At the DFT (PBEsol) level, FKMoO3 [Pnma, No. 62] shows a density of 3.56 g cm⁻³. At the DFT (PBE) level, anti-NiAs-type niobium mononitride (under an applied pressure of 5 GPa) shows an a of 2.967 Å, a lattice parameter c of 5.536 Å, a density of 8.410 g cm⁻³, a mean distance to the closest neighbouring atom of 2.202 Å, a shortest bond length from N to its first coordination sphere of 2.202 Å and a longest N–neighbour distance in the first coordination sphere of 2.202 Å. As measured, NbN (phase not stated) at ambient pressure has a density of 8.26 g/cm³ (pycnometry). As measured, NbN (δ', anti-NiAs type, P63/mmc) at ambient pressure has a = 2.968, c = 5.549 Å (298 K). According to hybrid DFT (HSE06), a sheet of PtS2 [P-3m1] (3 layers) has a surface ionization potential of 5.8 eV. According to PBEsol+DMFT at 600 K with a fixed double counting, intermetallic Ni2VSn [I4/mmm, No. 139] (double counting: fixed, kelvin: 600) has a relative DMFT spectral weight of the magnetic ions at the poorer gap edge (taken as 0 for no gap or a gap set by a wide band) of 0.0 %.